Compound; Space group; Functional; Remark; Magnetic moment [μB per formula unit]
YCrO4; I41/amd; r²SCANh; in its own antiferromagnetic order; 0.00